| crystal | symmetry | theory | result |
|---|---|---|---|
| MnCuK2S4 | Fddd | r²SCAN | average Bader volume per K atom 21.5 Å3; average Bader volume per Cu atom 13.4 Å3; average Bader volume per Mn atom 10.2 Å3; average Bader volume per S atom 31.9 Å3 |
| Pa2NiC2 | I4/mmm | r²SCAN | average Bader volume per Pa atom 18.6 Å3; average Bader volume per Ni atom 15.2 Å3; average Bader volume per C atom 12.2 Å3 |
| C6H7N5O4S | P-1 | r2SCAN+rVV10 | average Bader volume per C atom 9.5 Å3; average Bader volume per H atom 3.9 Å3; average Bader volume per O atom 17.0 Å3; average Bader volume per N atom 13.3 Å3; average Bader volume per S atom 3.6 Å3 |
| InZrPd2 | Fm-3m | r²SCAN | average Bader volume per Pd atom 20.0 Å3; average Bader volume per Zr atom 13.7 Å3; average Bader volume per In atom 17.6 Å3 |
| Ni6Y12Te | Im-3 | r²SCAN | average Bader volume per Y atom 20.7 Å3; average Bader volume per Ni atom 26.6 Å3; average Bader volume per Te atom 45.4 Å3 |
| In2Ba4Se2S5 | P4/mbm | r2SCAN+rVV10 | average Bader volume per Ba atom 26.6 Å3; average Bader volume per In atom 18.7 Å3; average Bader volume per Se atom 37.4 Å3; average Bader volume per S atom 30.3 Å3 |
| IrPdBi2O8 | P2/m | r²SCAN | average Bader volume per Bi atom 15.4 Å3; average Bader volume per Pd atom 12.5 Å3; average Bader volume per Ir atom 12.2 Å3; average Bader volume per O atom 12.8 Å3 |
| Ni4Ca3As4 | Pmmm | r²SCAN | average Bader volume per Ca atom 13.0 Å3; average Bader volume per Ni atom 15.9 Å3; average Bader volume per As atom 22.9 Å3 |
| Ga4Nb2Zr | I4/mmm | r²SCAN | average Bader volume per Zr atom 16.1 Å3; average Bader volume per Nb atom 15.9 Å3; average Bader volume per Ga atom 17.9 Å3 |
| AlTi2N | R3m | r²SCAN | average Bader volume per Ti atom 10.4 Å3; average Bader volume per Al atom 20.4 Å3; average Bader volume per N atom 11.1 Å3 |
| RuSrF6 | P-1 | r²SCAN | average Bader volume per Sr atom 16.6 Å3; average Bader volume per Ru atom 10.4 Å3; average Bader volume per F atom 12.6 Å3 |
| Pt6Ba2SiAs | R-3m | r²SCAN | average Bader volume per Ba atom 24.8 Å3; average Bader volume per Pt atom 23.0 Å3; average Bader volume per Si atom 10.1 Å3; average Bader volume per As atom 15.4 Å3 |
| ZnCu4La2Ge3 | P-4m2 | r²SCAN | average Bader volume per La atom 21.4 Å3; average Bader volume per Cu atom 15.2 Å3; average Bader volume per Zn atom 15.8 Å3; average Bader volume per Ge atom 20.1 Å3 |
| U3MnLi4Se8 | R-3m | r²SCAN | average Bader volume per Li atom 4.1 Å3; average Bader volume per Mn atom 13.4 Å3; average Bader volume per U atom 21.4 Å3; average Bader volume per Se atom 34.9 Å3 |
| AlGaAu2La | I-4m2 | r²SCAN | average Bader volume per La atom 22.5 Å3; average Bader volume per Au atom 28.9 Å3; average Bader volume per Ga atom 15.8 Å3; average Bader volume per Al atom 9.2 Å3 |
| Ti5Se8 | C2/m | r²SCAN | average Bader volume per Ti atom 10.1 Å3; average Bader volume per Se atom 27.8 Å3 |
| BiHfTe | R-3m | r2SCAN+rVV10 | average Bader volume per Bi atom 36.6 Å3; average Bader volume per Hf atom 16.3 Å3; average Bader volume per Te atom 36.2 Å3 |
| ZnSrBaAs2 | Cmc2_1 | r2SCAN+rVV10 | average Bader volume per Ba atom 30.1 Å3; average Bader volume per Sr atom 19.0 Å3; average Bader volume per Zn atom 17.7 Å3; average Bader volume per As atom 37.6 Å3 |
| CrHfSi2 | Pbam | r²SCAN | average Bader volume per Hf atom 13.3 Å3; average Bader volume per Cr atom 11.2 Å3; average Bader volume per Si atom 16.7 Å3 |
| AlZn11Zr | C2/m | r²SCAN | average Bader volume per Zr atom 16.8 Å3; average Bader volume per Zn atom 15.0 Å3; average Bader volume per Al atom 10.0 Å3 |
| Rh2CoF11 | Iba2 | r2SCAN+U+rVV10 | average Bader volume per Co atom 9.5 Å3; average Bader volume per Rh atom 10.2 Å3; average Bader volume per F atom 12.7 Å3 |
| La5Zn2In5 | C2/m | r²SCAN | average Bader volume per La atom 26.3 Å3; average Bader volume per Zn atom 22.1 Å3; average Bader volume per In atom 32.9 Å3 |
| TlBrF | Pm | r2SCAN+rVV10 | average Bader volume per Tl atom 23.8 Å3; average Bader volume per Br atom 34.0 Å3; average Bader volume per F atom 15.4 Å3 |
| AgRaBr3 | C2/m | r2SCAN+rVV10 | average Bader volume per Ag atom 24.3 Å3; average Bader volume per Ra atom 31.6 Å3; average Bader volume per Br atom 36.9 Å3 |
| USr2Cs3S6 | C2/m | r2SCAN+rVV10 | average Bader volume per Cs atom 37.2 Å3; average Bader volume per Sr atom 19.2 Å3; average Bader volume per U atom 18.6 Å3; average Bader volume per S atom 34.3 Å3 |
| C2H12FFeN6O8S2 | C2/c | r2SCAN+rVV10 | average Bader volume per Fe atom 7.4 Å3; average Bader volume per C atom 4.1 Å3; average Bader volume per O atom 15.7 Å3; average Bader volume per N atom 16.9 Å3; average Bader volume per H atom 2.8 Å3; average Bader volume per S atom 3.5 Å3 |
| yttrium titanium oxysulfide (Y2Ti2O5S2) | I4/mmm | r²SCAN | average Bader volume per Y atom 12.7 Å3; average Bader volume per Ti atom 7.3 Å3; average Bader volume per O atom 14.6 Å3; average Bader volume per S atom 23.9 Å3 |
| U2MnK2Te6 | C2/m | r2SCAN+rVV10 | average Bader volume per K atom 23.0 Å3; average Bader volume per Mn atom 14.7 Å3; average Bader volume per U atom 22.8 Å3; average Bader volume per Te atom 48.2 Å3 |
| C14H15IO4S | P-1 | r2SCAN+rVV10 | average Bader volume per C atom 9.5 Å3; average Bader volume per H atom 6.4 Å3; average Bader volume per O atom 16.6 Å3; average Bader volume per S atom 16.1 Å3; average Bader volume per I atom 45.0 Å3 |
| AlAu3Mg2 | Cmmm | r²SCAN | average Bader volume per Mg atom 5.7 Å3; average Bader volume per Au atom 27.8 Å3; average Bader volume per Al atom 7.3 Å3 |
| CdSnSBr2 | Cmcm | r2SCAN+rVV10 | average Bader volume per Cd atom 17.0 Å3; average Bader volume per Sn atom 25.0 Å3; average Bader volume per S atom 27.7 Å3; average Bader volume per Br atom 32.8 Å3 |
| In2MgAgTe4 | Fmm2 | r2SCAN+rVV10 | average Bader volume per Ag atom 25.7 Å3; average Bader volume per Mg atom 7.9 Å3; average Bader volume per In atom 26.6 Å3; average Bader volume per Te atom 46.5 Å3 |